First-principles data

Within r2SCAN+rVV10, tetragonal Bi2N (I41/amd, no. 141) (remark: doubtful: it includes the strain energy of another functional's geometry) is found to have a formation energy of 0.60 eV/atom.

monoclinic Ir2Mg2Si (C2/c, no. 15) was studied in r²SCAN, where its resistivity times mean free path along worst axis equals 77.6 ×10⁻¹⁶ Ω m².

Within PET-OMat-S (machine-learned potential), tetragonal GaInAsP (P-4m2, no. 115) (+1.5% uniaxial strain along [001]) (remark: without LO-TO splitting) is found to have a highest zone-center phonon of 325 cm-1.

Within PET-OMat-S (machine-learned potential), cubic TaTl3S4 (I-43m, no. 217) is found to have a lowest optical phonon at the zone centre (negative if imaginary) of 16.91 cm⁻¹.

Within r2SCAN+rVV10, TlPbLaBr6 (P-31c) is found to have a mean Bader charge (Tl) of 0.73 e, a mean Bader charge (Pb) of 1.21 e, a mean Bader charge (La) of 2.01 e and a mean Bader charge (Br) of -0.66 e.

Within r²SCAN, orthorhombic Mg14SiBi (Amm2, no. 38) is found to have a resistivity times mean free path along worst axis of 16.8 ×10⁻¹⁶ Ω m².

hexagonal CuCaSb (P63/mmc, no. 194) was studied in r²SCAN, where its interband ε2 (0.5 eV) equals 0.00, its interband ε2 (0.75 eV) equals 0.00, its interband ε2 (1 eV) equals 0.05, its interband ε2 (1.25 eV) equals 0.34, its interband ε2 (1.5 eV) equals 1.6 and its interband ε2 (2 eV) equals 25.

Within HSE06, trigonal AlZnLuC2 (P3m1, no. 156) is found to have a magnetic moment of 0.00 μB/atom.

Within r²SCAN, trigonal Mg5BaAs4 (P-3m1, no. 164) is found to have an electrons per atom (filled shells, Ba 5p) of 6.0, a band centre from the valence band top (filled shells, Ba 5p) of -13.21 eV, an electrons per atom (filled shells, As 4s) of 1.8, a band centre from the valence band top (filled shells, As 4s) of -10.08 eV, an electrons per atom (filled shells, As 4p) of 5.0 and a band centre from the valence band top (filled shells, As 4p) of -1.96 eV.

Within r²SCAN, monoclinic AlLi5S4 (P21/m, no. 11) is found to have an isochoric specific heat at 298 K of 1.12 J/(g K).

Within r²SCAN, tetragonal SnGe2O4 (P42/mbc, no. 135) is found to have a mean phonon frequency (Sn) of 209 cm-1, a mean phonon frequency (Ge) of 175 cm-1 and a mean phonon frequency (O) of 411 cm-1.

Within r²SCAN, orthorhombic Al3LaCaO7 (Cmm2, no. 35) is found to have a vibrational free energy (50 K) of 77 meV/atom, a vibrational free energy (100 K) of 76 meV/atom, a vibrational free energy (200 K) of 67 meV/atom, a vibrational free energy (298 K) of 52 meV/atom, a vibrational free energy (600 K) of -27 meV/atom and a vibrational free energy (1000 K) of -187 meV/atom.

cubic KSbO3 (Fd-3m, no. 227) was studied in r²SCAN, where its shear modulus equals 83.0 GPa, its Young's modulus equals 206 GPa, its Poisson ratio equals 0.24, its density equals 4.81 g/cm³, its hydrostatic bulk modulus equals 132 GPa and its universal anisotropy index equals 0.22.

Within r2SCAN+U, monoclinic Ni3Ag2Cl8 (C2/m, no. 12) is found to have a nearest neighbours (Ni–Cl) of 2.39 Å and a nearest neighbours (Ag–Cl) of 2.57 Å.

Within r2SCAN+rVV10, lithium formate monohydrate (CH3LiO3) is found to have a mean Bader basin volume (Li) of 3.0 Å³, a mean Bader basin volume (H) of 3.4 Å³, a mean Bader basin volume (C) of 6.3 Å³ and a mean Bader basin volume (O) of 17.9 Å³.

Within r²SCAN, rhombohedral Ni6Ca2SiP (R-3m, no. 166) is found to have a colour CIELAB (L*) of 81, a colour CIELAB (a*) of -1, a colour CIELAB (b*) of 5 and a colour CIELAB (C*) of 5.

Zr4Al2S (R-3m) was studied in r²SCAN, where its density equals 5.16 g/cm³, its energy above competing phases equals 335 meV/atom, its cohesive energy equals 5.24 eV/atom and its states at Fermi level equals 0.39 per eV per atom.

TiSnO3 (P21/m) was studied in r2SCAN+rVV10, where its hole mass (at 3° from c) equals 0.56 m_e, its hole mass (at 3° from the normal to the bc plane) equals 1.9 m_e and its hole mass (along b) equals 6.6 m_e.

Within perturbation theory (r2SCAN), 3C-GaP (temperature: 300, bands: hse06, carriers: holes, doping: 19) is found to have an electronic permittivity, as AMSET was given it of 9.4.

SrCaMgAsP (Cmc21) was studied in r²SCAN, where its powder d equals 6.65 pm/V, its largest d with pump and harmonic polarised alike equals 9.68 pm/V and its Miller ratio equals 0.026 pm/V.

Within r2SCAN with spin–orbit coupling, orthorhombic K4P3 (Cmcm, no. 63) (remark: The undoped crystal's own electrons and holes change the coefficient by 10 μV/K or more up to 10²¹ per cm³ at 300 K, up to 10²¹ at 600 K and up to 10²¹ at 900 K, and the second set's often at heavier doping and lower temperature too. Those values, of which some even have their sign reversed, hang on the overlap, and on giving electrons and holes the same relaxation time. r2SCAN can close a real gap. HSE06 gives these bands no gap) is found to have a undoped conductivity over relaxation time (a, 300 K) of 100 ×10¹⁸ per Ω m s, a undoped conductivity over relaxation time (a, 600 K) of 99 ×10¹⁸ per Ω m s, a undoped conductivity over relaxation time (a, 900 K) of 95 ×10¹⁸ per Ω m s, a undoped conductivity over relaxation time (b, 300 K) of 2.4 ×10¹⁸ per Ω m s, a undoped conductivity over relaxation time (b, 600 K) of 2.5 ×10¹⁸ per Ω m s and a undoped conductivity over relaxation time (b, 900 K) of 2.6 ×10¹⁸ per Ω m s.

Within HSE06, tetragonal Al3Ba5F19 (I4/m, no. 87) is found to have an electronic permittivity of 2.19, a refractive index of 1.48, a birefringence of 0.005, a reflectance below the gap of 0.037 and an electronic polarisability of 26.9 Å³ per formula unit.

trigonal AlGa2BP4 (P3m1, no. 156) (+1.5% biaxial strain in the (10-10) plane) was studied in PET-MAD-S 1.6 (machine-learned potential), where its lowest optical phonon at the zone centre (negative if imaginary) equals 78.40 cm⁻¹.

Within GGA-PBEsol, AgFeSnSe4 (Imma) (+1% biaxial strain in the (001) plane) is found to have a magnetic moment of 0.14 μB/atom.

Within r2SCAN with HSE06 band edges, an O atom occupying a N lattice site in tetragonal Mg3BN3 (P4/mmm, no. 123) (site 1c at 0.5 0.5 0) is found to have a transition level above valence band (+1/0) of 1.24 eV and a transition level below conduction band (+1/0) of 0.02 eV.

orthorhombic ZrTe5 (Cmcm, no. 63) was studied in LDA, where its volume equals 32.1 Å³/atom.

tetragonal ZrLaAs (P4/nmm, no. 129) was studied in r2SCAN+rVV10, where its elastic constant (C11) equals 133 GPa, its elastic constant (C12) equals 81.3 GPa, its elastic constant (C13) equals 45.0 GPa, its elastic constant (C33) equals 118 GPa, its elastic constant (C44) equals 47.9 GPa and its elastic constant (C66) equals 68.6 GPa.

Within LDA, cyclohexasulfur (S) (+2.25% biaxial strain in the (0001) plane, other dimensions held) is found to have an electron effective mass of 0.68 m_e.

Within r²SCAN, the Mössbauer hyperfine parameters of 121Sb in orthorhombic Au3Sb (Pmmn, no. 59) is found to have an isomer shift against InSb (Sb) of -2.91 mm/s, a quadrupole coupling (Sb) of 3.46 mm/s, a field gradient Vzz (Sb) of -7.90 ×10²¹ V/m² and a field gradient's asymmetry (Sb) of 0.30.

a rhombohedral V7Ta6(10-11) slab (R-3m, no. 166) (12.8 Å film) was studied in HSE06, where its calculated band gap equals 0.00 eV.

Within r2SCAN+rVV10 shifted to the HSE06 gap, C16H13NO (P-1) is found to have a calculated onset above band gap of 0.17 eV, an onset of direct absorption at 10 per μm of 2.68 eV, a direct absorption at 589 nm of 0.00 per μm and an efficiency of an ideal solar cell 0.5 μm thick by direct absorption of 9.1 %.

Within r²SCAN, cubic Rh3Mn (Pm-3m, no. 221) is found to have a nearest neighbours (Mn–Rh) of 2.69 Å.